Simulation summary

| Compound | Space group | Method | ΔH_f [eV/atom] | observed |
|---|---|---|---|---|
| cubic caesium hexachloromolybdate(IV) (Cs2MoCl6) | Fm-3m, no. 225 | r2SCAN+U+rVV10 | -1.75 | formation enthalpy -1512 kJ/mol (single crystal, 298 K) |